| formula | symmetry | functional | remark | result |
|---|---|---|---|---|
| Ti$_{2}$NI | P-6m2, no. 187 | DFT-PBEsol | - | unit cell volume 59.48 Å³; number of formula units Z 1 |
| LuSbO$_{4}$ | I4$_{1}$/a, no. 88 | r2SCAN+rVV10 | - | volume of the conventional unit cell (Z = 4) 287.0 Å³ |
| Pb2CGe | Cm | SevenNet-l3i5 (machine-learned potential) | - | unit cell volume (Z = 4) 415.0 Å³ |
| cesium potassium tungsten fluoride (CsKWF$_{6}$) | P4$_{2}$/mmc, no. 131 | PET-MAD-S 1.6 (machine-learned potential) | - | unit-cell volume 328.3 Å³; number of formula units Z 2 |
| cadmium titanium oxide (CdTiO$_{3}$) | Pmc2$_{1}$, no. 26 | DFT-r2SCAN | - | unit cell volume (Z = 4) 220.4 Å³ |
| Ge$_{2}$C$_{3}$ | R-3m, no. 166 | GFN1-xTB (tight binding) | doubtful: it relaxed to a cell whose proportions differ from the given one's by over 8% | unit cell volume (hexagonal axes) 351.7 Å³; number of atoms in the cell 30 |
| WTaSi$_{2}$C$_{4}$ | P3m1, no. 156 | r2SCAN+SOC | - | cell volume V (8 atoms) 94.72 Å³ |
| orthorhombic CrLuO$_{3}$ | - | DFT-r2SCAN | - | volume of the conventional unit cell (Z = 4) 213.2 Å³ |
| potassium sodium thallium telluride (KNaTl$_{2}$Te$_{4}$) | I422, no. 97 | DFT-r2SCAN | - | cell volume V 545.1 Å³; number of formula units Z 2 |
| NbFrOBr$_{4}$ | C2, no. 5 | r2SCAN+rVV10 | - | conventional cell volume 421.5 Å³; number of formula units Z 2 |
| AgCuAlGaTe4 | I-4 | DFT-r2SCAN | - | volume of the unit cell 463.5 Å³; number of formula units Z 2 |
| bixbyite Ga$_{2}$O$_{3}$ | - | DFT-r2SCAN | - | volume of the unit cell (Z = 16) 795.2 Å³ |
| CaAu$_{2}$SiTe$_{4}$ | I-42m, no. 121 | LDA+U | - | volume of the conventional unit cell (Z = 2) 492.4 Å³ |
| magnesium cadmium mercury selenide (MgCdHg$_{2}$Se$_{4}$) | Cm, no. 8 | DFT (LDA) | - | unit-cell volume 439.1 Å³; number of formula units Z 2; volume per atom 27.44 Å³ |
| CaCs$_{2}$I$_{2}$Cl$_{2}$ | I4/mmm, no. 139 | DFT-PBEsol | - | conventional cell volume 628.5 Å³; number of atoms in the cell 14 |
| Sc-Ir-Cu compound Sc$_{2}$IrCu | Fm-3m, no. 225 | optB86b-vdW | - | unit cell volume (Z = 4) 266.1 Å³ |
| bismuth niobium oxide (Bi$_{3}$NbO$_{7}$) | C222$_{1}$, no. 20 | CHGNet 0.3.0+D3(BJ) (machine-learned potential) | - | volume of the unit cell 658.2 Å³; number of atoms in the cell 44; volume per atom 14.96 Å³ |
| Sb | Fm-3m, no. 225 | DFT-r2SCAN | - | cell volume 108.7 Å³; number of atoms in the cell 4 |
| magnesium scandium zirconium oxide (MgSc$_{2}$ZrO$_{6}$) | P2$_{1}$/c, no. 14 | DFT-PBEsol | - | volume of the unit cell 219.3 Å³; number of atoms in the cell 20 |
| hafnium tantalum silicide (HfTaSi) | P4/nmm, no. 129 | r2SCAN+SOC | - | volume of the conventional unit cell (Z = 2) 106.1 Å³ |
| Ge$_{3}$Hf$_{3}$N$_{8}$ | C2, no. 5 | DFT-PBEsol | - | cell volume (28 atoms) 344.0 Å³ |
| praseodymium cadmium nitride (Pr$_{3}$CdN) | Pm-3m, no. 221 | DFT-r2SCAN | - | unit cell volume 131.2 Å³; number of atoms in the cell 5 |
| Pd-Ag-Cd-Zn compound PdAg$_{4}$Cd$_{2}$Zn | R-3m, no. 166 | BLYP | - | unit cell volume (hexagonal axes) 460.1 Å³; number of formula units Z 3 |
| Ag2MgHgAs2S6 | P1 | DFT (LDA) | - | unit-cell volume 239.1 Å³; number of atoms in the cell 12; volume per atom 19.92 Å³ |